At the r²SCAN + SOC level, hole carriers in LuBiO₃ in C2/c (remark: The holes are so heavy that they may hop rather than move in bands, which the calculation assumes) shows a Seebeck coefficient at 300 K (doping 1e+18 per cm³) of 788 μV/K, a Seebeck coefficient at 300 K (doping 1e+19 per cm³) of 589 μV/K, a Seebeck coefficient at 300 K (doping 1e+20 per cm³) of 391 μV/K and a Seebeck coefficient at 300 K (doping 1e+21 per cm³) of 191 μV/K.
At the r²SCAN + SOC level, hole carriers in alpha-PbO shows a Seebeck coefficient at 300 K (doping 1e+18 per cm³) of 633 μV/K, a Seebeck coefficient at 300 K (doping 1e+19 per cm³) of 434 μV/K, a Seebeck coefficient at 300 K (doping 1e+20 per cm³) of 235 μV/K and a Seebeck coefficient at 300 K (doping 1e+21 per cm³) of 58 μV/K.
According to r²SCAN + SOC, hole carriers in Ag₂Se in P2₁2₁2₁ (remark: The undoped crystal's own electrons and holes change the coefficient by 10 μV/K or more up to 10²⁰ per cm³ at 300 K, up to 10²⁰ at 600 K and up to 10²¹ at 900 K, and the second set's often at heavier doping and lower temperature too. Those values, of which some even have their sign reversed, hang on the overlap, and on giving electrons and holes the same relaxation time. r2SCAN can close a real gap. HSE06 gives these bands no gap) has a Seebeck coefficient at 300 K (doping 1e+18 per cm³) of -27 μV/K, a Seebeck coefficient at 300 K (doping 1e+19 per cm³) of -9 μV/K, a Seebeck coefficient at 300 K (doping 1e+20 per cm³) of 84 μV/K and a Seebeck coefficient at 300 K (doping 1e+21 per cm³) of 66 μV/K.
According to HSE06 + SOC, hole carriers in Ba(N₃)Cl in P2₁/m (remark: The holes are so heavy that they may hop rather than move in bands, which the calculation assumes) has a Seebeck coefficient at 300 K (doping 1e+18 per cm³) of 781 μV/K, a Seebeck coefficient at 300 K (doping 1e+19 per cm³) of 582 μV/K, a Seebeck coefficient at 300 K (doping 1e+20 per cm³) of 384 μV/K and a Seebeck coefficient at 300 K (doping 1e+21 per cm³) of 192 μV/K.
According to HSE06 + SOC, hole carriers in RbCu₂VS₄ in Ama2 has a Seebeck coefficient at 300 K (doping 1e+18 per cm³) of 615 μV/K, a Seebeck coefficient at 300 K (doping 1e+19 per cm³) of 418 μV/K, a Seebeck coefficient at 300 K (doping 1e+20 per cm³) of 234 μV/K and a Seebeck coefficient at 300 K (doping 1e+21 per cm³) of 114 μV/K.
At the HSE06 + SOC level, holes in Ca4O3F2 in C2/m shows a Seebeck coefficient at 300 K (doping 1e+18 per cm³) of 668 μV/K, a Seebeck coefficient at 300 K (doping 1e+19 per cm³) of 470 μV/K, a Seebeck coefficient at 300 K (doping 1e+20 per cm³) of 276 μV/K and a Seebeck coefficient at 300 K (doping 1e+21 per cm³) of 119 μV/K.
At the HSE06 + SOC level, CB electrons in VO(AsO₄) in Pnma (remark: The electrons are so heavy that they may hop rather than move in bands, which the calculation assumes) shows a Seebeck coefficient at 300 K (doping 1e+18 per cm³) of -724 μV/K, a Seebeck coefficient at 300 K (doping 1e+19 per cm³) of -526 μV/K, a Seebeck coefficient at 300 K (doping 1e+20 per cm³) of -327 μV/K and a Seebeck coefficient at 300 K (doping 1e+21 per cm³) of -132 μV/K.
According to HSE, CB electrons in C-type Er₂Si₂O₇ has a Seebeck coefficient at 300 K (doping 1e+18 per cm³) of -401 μV/K, a Seebeck coefficient at 300 K (doping 1e+19 per cm³) of -211 μV/K and a Seebeck coefficient at 300 K (doping 1e+20 per cm³) of -68 μV/K.
According to r²SCAN + SOC, CB electrons in Ba₃Si₂B₆O₁₆ in P-1 has a Seebeck coefficient at 300 K (doping 1e+18 per cm³) of -431 μV/K, a Seebeck coefficient at 300 K (doping 1e+19 per cm³) of -238 μV/K, a Seebeck coefficient at 300 K (doping 1e+20 per cm³) of -83 μV/K and a Seebeck coefficient at 300 K (doping 1e+21 per cm³) of -21 μV/K.
At the r²SCAN + SOC level, CB electrons in In₃AlSb₄ in I-42m (remark: The undoped crystal's own electrons and holes change the coefficient by 10 μV/K or more up to 10¹⁸ per cm³ at 900 K, and the second set's often at heavier doping and lower temperature too. Those values hang on the gap, and on giving electrons and holes the same relaxation time. r2SCAN usually makes a gap too narrow. HSE06 gives these bands a gap of 0.64 eV) shows a Seebeck coefficient at 300 K (doping 1e+18 per cm³) of -107 μV/K, a Seebeck coefficient at 300 K (doping 1e+19 per cm³) of -56 μV/K and a Seebeck coefficient at 300 K (doping 1e+20 per cm³) of -68 μV/K.
According to r²SCAN + SOC, hole carriers in BiTeSe in C2/m (remark: The undoped crystal's own electrons and holes change the coefficient by 10 μV/K or more up to 10¹⁹ per cm³ at 300 K, up to 10²⁰ at 600 K and up to 10²⁰ at 900 K, and the second set's often at heavier doping and lower temperature too. Those values, of which some even have their sign reversed, hang on the gap, and on giving electrons and holes the same relaxation time. r2SCAN usually makes a gap too narrow. HSE06 gives these bands a gap of 0.04 eV) has a Seebeck coefficient at 300 K (doping 1e+18 per cm³) of 135 μV/K, a Seebeck coefficient at 300 K (doping 1e+19 per cm³) of 250 μV/K, a Seebeck coefficient at 300 K (doping 1e+20 per cm³) of 152 μV/K and a Seebeck coefficient at 300 K (doping 1e+21 per cm³) of 54 μV/K.
At the HSE06 + SOC level, CB electrons in ZnSc₂S₄ in Fd-3m shows a Seebeck coefficient at 300 K (doping 1e+18 per cm³) of -344 μV/K, a Seebeck coefficient at 300 K (doping 1e+19 per cm³) of -160 μV/K and a Seebeck coefficient at 300 K (doping 1e+20 per cm³) of -46 μV/K.
At the r²SCAN + SOC level, CB electrons in LuPt₂B in P6₂22 (remark: The undoped crystal's own electrons and holes change the coefficient by 10 μV/K or more up to 10²⁰ per cm³ at 300 K, up to 10²¹ at 600 K and up to 10²¹ at 900 K, and the second set's often at heavier doping and lower temperature too. Those values, of which some even have their sign reversed, hang on the overlap, and on giving electrons and holes the same relaxation time. r2SCAN can close a real gap. HSE06 gives these bands no gap) shows a Seebeck coefficient at 300 K (doping 1e+18 per cm³) of 14 μV/K, a Seebeck coefficient at 300 K (doping 1e+19 per cm³) of 13 μV/K, a Seebeck coefficient at 300 K (doping 1e+20 per cm³) of 10 μV/K and a Seebeck coefficient at 300 K (doping 1e+21 per cm³) of -31 μV/K.
At the HSE06 + SOC level, hole carriers in C₆H₄Ag₂N₄ in P2₁/c shows a Seebeck coefficient at 300 K (doping 1e+18 per cm³) of 634 μV/K, a Seebeck coefficient at 300 K (doping 1e+19 per cm³) of 436 μV/K, a Seebeck coefficient at 300 K (doping 1e+20 per cm³) of 241 μV/K and a Seebeck coefficient at 300 K (doping 1e+21 per cm³) of 79 μV/K.
At the r²SCAN + SOC level, hole carriers in Sb₄Te₃ in R-3m (remark: The undoped crystal's own electrons and holes change the coefficient by 10 μV/K or more up to 10²⁰ per cm³ at 300 K, up to 10²⁰ at 600 K and up to 10²⁰ at 900 K, and the second set's often at heavier doping and lower temperature too. Those values, of which some even have their sign reversed, hang on the overlap, and on giving electrons and holes the same relaxation time. r2SCAN can close a real gap. HSE06 gives these bands no gap) shows a Seebeck coefficient at 300 K (doping 1e+18 per cm³) of 61 μV/K, a Seebeck coefficient at 300 K (doping 1e+19 per cm³) of 59 μV/K and a Seebeck coefficient at 300 K (doping 1e+20 per cm³) of 39 μV/K.
According to HSE06 + SOC, hole carriers in AgMgGaSe₃ in Cm has a Seebeck coefficient at 300 K (doping 1e+18 per cm³) of 576 μV/K, a Seebeck coefficient at 300 K (doping 1e+19 per cm³) of 378 μV/K, a Seebeck coefficient at 300 K (doping 1e+20 per cm³) of 186 μV/K and a Seebeck coefficient at 300 K (doping 1e+21 per cm³) of 40 μV/K.